Pd2AuCu3 [P4/mmm, No. 123] was studied in DFT (PBEsol), where its atomic volume equals 13 Å^3/atom.
Within r²SCAN+U, K3CoF6 [C2/m, No. 12] is found to have an electron density-of-states effective mass of 27 mₑ, an effective conduction band density of states (300 K) of 3.6e+21 cm⁻³, an energy difference from the first conduction band to the next with the same spin of 0.19 eV, a density of states effective mass of holes of 24 mₑ, an effective density of states at the valence band edge at 300 K of 2.9e+21 cm⁻³ and a spacing between the uppermost valence band and the next one of like spin of 0.06 eV.